Computed values

Q: What does HSE06 hybrid DFT give for AuAlO2 in #33?
A: The unit cell volume is 249.1 Å³ and the number of atoms in the cell is 16.